DFT-PBE predicts that the praseodymium manganese iron boride Pr2Mn6Fe11B3 (R-3m, #166) has a volume of the unit cell (hexagonal axes, Z = 3) of 839.5 Å³.

DFT-PBEsol predicts that S (P3121) (remark: doubtful) has a unit cell volume (3 atoms) of 74.74 Å³.

r²SCAN+rVV10 predicts that CsTeF5 (Pnma, #62) has a unit cell volume of 527.8 Å³, a number of formula units Z of 4 and a volume per atom of 18.85 Å³.

DFT-r2SCAN gives Ba8Ti3SiS16 (Pm) a volume of the conventional unit cell (Z = 1) of 772.5 Å³.